Simulation summary

Compound; Symmetry; Theory; Result
zinc-blende gallium antimonide; -; GGA-PBEsol; "unit-cell volume 228.6 Å³; number of atoms in the cell 8"
TlC4N4H2; C2/c; r²SCAN; "unit cell volume 1123 Å³; number of atoms in the cell 88"